orthorhombic ScFe2Ga (space group Pmma) by r²SCAN + SOC => μ_orb of Sc (spins ∥ c) -0.001 Bohr magnetons, Sc orbital magnetic moment (spin quantization axis along a) -0.003 Bohr magnetons
film of 1T-PdTe2(0001) on fcc gold(111) by r²SCAN+rVV10 => interface separation energy 1.25 J m⁻², closest atomic contact across the interface 2.71 Å, contact potential difference -0.354 eV
monoclinic ordered Sc0.25Al0.75N (space group Cm), C_i by DFT (r2SCAN) => C binding energy (one added atom) -4.64 eV, volume change on inserting one C atom 13.6 Å3, total magnetic moment of the cell with one extra C atom relative to the pristine cell 2 Bohr magnetons
polar orthorhombic HfO2 (space group Pca21), In_Hf by PBE0 (remark: some electrons of In_Hf(-3) may be the host's own; the host may rearrange around In_Hf(-3)) => metastable transition level ε(3−/2−) measured from the VBM 5.65 eV
monoclinic LiUGeO5 (space group C2/c) by r²SCAN+U => electron DOS effective mass 10 m_e, conduction band effective density of states Nc at 300 K 7.9e+20 cm⁻³, energy of the next same-spin conduction band above the lowest conduction band 0.00 eV, valence-band density-of-states effective mass 44 m_e, effective density of states in the valence band at 300 K 7.3e+21 cm⁻³, separation of the two highest valence bands in the VBM spin channel 1.06 eV
NaU2Hf4P7 (space group P-6m2) by DFT (r2SCAN) => formation energy from the elements -1.28 eV atom⁻¹
tetragonal Ni5TiS2 (space group I4/mmm) by N12 (remark: doubtful: it includes the strain energy of another functional's geometry) => formation energy from the elements -0.43 eV atom⁻¹
tetragonal Ga4NPAs2 (space group P-42m) by hybrid DFT (HSE06) => softest optical mode frequency at q = 0 (negative if unstable) 96.68 1/cm
trigonal Zn4ZrMo6N12 (space group P312) by r²SCANh => net spin moment 0.00 μ_B/atom
hexagonal RuB (space group P63/mmc) by DFT (LDA) => density of states within about 0.2 eV of the Fermi energy 0.816 states/eV per atom, average vF 3.668 10⁵ m/s
rhombohedral MgSnTe2 (space group R-3m), P = 1.5 GPa by PET-OMAD-S (machine-learned potential) => mean atomic volume 27.5 Å^3/atom
orthorhombic SrSnO3 (space group Imma), Sn_Sr by r²SCAN with HSE06 band edges (remark: further charges may be stable; The perfect crystal gains by a distortion that a defect or a carrier set off in another calculation, so it is probably unstable at 0 K, and these numbers are for the undistorted form) => transition level ε(0/2+) measured from the VBM 2.40 eV, transition level ε(0/2+) measured down from the CBM 1.07 eV
In6GaAs3Sb4 (space group P1), P substituting for As (next to 1 Ga and 3 In), 1 in 6 by DFT (r2SCAN) => lattice parameter along the a axis 4.443 Å, unit-cell edge length b 9.948 Å, lattice parameter c 10.88 Å, ⟨d⟩ from the doped site to its 4 NNs 2.564 Å, lattice volume change on a per-atom basis -0.777 %
tetragonal FeGe2 (space group I4/mcm) by r²SCAN+DMFT at 600 K with a fixed double counting => sensitivity of the electrical resistivity to a factor-of-ten decrease in the assumed scattering rate 41 %, κe(600 K) from paramagnetic DMFT 19.5 W/(m·K)
CdSn2ZnO4 (space group Pm) by hybrid DFT (HSE06) => average distance between Sn and its 3 nearest neighbours 2.103 Å
hexagonal BaGa(BO3)F2 (space group P63/m), hole transport by r²SCAN + SOC => Seebeck coefficient S at T = 900 K and doping concentration 1e+18 cm⁻³ 845 uV/K, Seebeck coefficient S at T = 900 K and doping concentration 1e+19 cm⁻³ 647 uV/K, Seebeck coefficient S at T = 900 K and doping concentration 1e+20 cm⁻³ 448 uV/K, Seebeck coefficient S at T = 900 K and doping concentration 1e+21 cm⁻³ 248 uV/K
trigonal CsRbPdSi2 (space group P3m1) by PET-OMat-S (machine-learned potential) (remark: without LO-TO splitting) => ω_max(Γ) 636 1/cm
cubic Fr2FeCl6 (space group Fm-3m) by r²SCAN+U+rVV10 => magnitude of ms(Fe) with SOC 3.79 Bohr magnetons, net spin moment with SOC 4.00 μB per formula unit
trigonal Sr3MnSb2O9 (space group P-3m1) by r²SCAN+U => largest sphere-integrated spin magnetisation 4.11 Bohr magnetons
monoclinic BaCa(HPO4)2 (space group P21/c) by DFT (r2SCAN) => B/G 2.02, vl 5.42 km s⁻¹, transverse acoustic velocity 2.96 km s⁻¹, average sound velocity 3.30 km s⁻¹, θD 429 K, minimum lattice thermal conductivity 1.2 W/(m·K)
ZrNi2Si2 on AlGaSb2(001) by DFT (r2SCAN) => interface energy E_int 0.82 J m⁻²
monoclinic Au3In2Bi2 (space group C2/m) by hybrid DFT (HSE06) => density of states within about 0.2 eV of the Fermi energy 0.350 states/eV per atom
rhombohedral LiTl3U3Se8 (space group R-3m) by r²SCAN+rVV10 => average Bader volume of Li 4.2 Å3, average Bader volume of Tl 31.7 Å3, average Bader volume of U 20.8 Å3, average Bader volume of Se 35.3 Å3
orthorhombic HfV6Ga6 (space group Immm) by DFT (r2SCAN) => magnetisation μ0M 0.046 T, spin polarization P at the Fermi energy -14 %